{"formula": "tetragonal TlInTe2", "sg": "I4/mcm", "xc": "r²SCAN", "conventional cell volume (16 atoms) [Å³]": 545.6}
{"formula": "BiAcTe", "sg": "I4/mmm", "xc": "r²SCAN", "cell volume (12 atoms) [Å³]": 428.9}
{"formula": "HgCd₂MgS₄", "sg": "I-42m", "xc": "PET-OMAD-S (machine-learned potential)", "unit-cell volume [Å³]": 388.3, "number of formula units Z": 2}
{"formula": "CuSbS₃", "sg": "R-3", "xc": "r2SCAN+rVV10", "cell volume V (hexagonal axes, 30 atoms) [Å³]": 620.7}
{"formula": "Ag₂Cs₃Cl₂Br₃", "sg": "I4/mmm", "xc": "LDA", "unit-cell volume (20 atoms) [Å³]": 666.3}
{"formula": "Pd3Cd7", "sg": "Im-3m", "xc": "TM", "conventional cell volume [Å³]": 814.9, "number of atoms in the cell": 40}
{"formula": "IrCoTi₂Li₂Si₂", "sg": "P-4m2", "xc": "r²SCAN", "unit cell volume [Å³]": 99.36, "number of formula units Z": 1, "volume per atom [Å³]": 12.42}
{"formula": "FeBiCaO₄", "sg": "I4mm", "xc": "r2SCAN+U", "cell volume V [Å³]": 179.5, "number of formula units Z": 2}
{"formula": "Au₅RhLa₃", "sg": "P-62m", "xc": "r²SCAN", "unit cell volume [Å³]": 216.3, "number of atoms in the cell": 9}
{"formula": "Ti₆SiAs", "sg": "Pm-3", "xc": "LAK", "volume of the conventional unit cell [Å³]": 129.2, "number of formula units Z": 1, "volume per atom [Å³]": 16.15}
{"formula": "IrSi", "sg": "P2₁3", "xc": "GGA-PBEsol", "unit-cell volume [Å³]": 105.7, "number of formula units Z": 4, "volume per atom [Å³]": 13.22}
{"formula": "RbCd₄P₂Bi", "sg": "C2/m", "xc": "GGA-PBEsol", "cell volume (16 atoms) [Å³]": 437.6}
{"formula": "FeMoN2", "sg": "P63/mmc", "xc": "r²SCAN", "conventional cell volume (8 atoms) [Å³]": 77.68}
{"formula": "SnGeO₂", "sg": "I4mm", "xc": "vdW-DF-C09", "volume of the conventional unit cell [Å³]": 509.9, "number of atoms in the cell": 32}
{"formula": "AuRuOsSc₃", "sg": "I4/mmm", "xc": "HSE", "conventional cell volume (24 atoms) [Å³]": 414.0}
{"formula": "Ni", "sg": "I4/mmm", "xc": "SevenNet-l3i5 (machine-learned potential)", "unit cell volume (2 atoms) [Å³]": 21.73}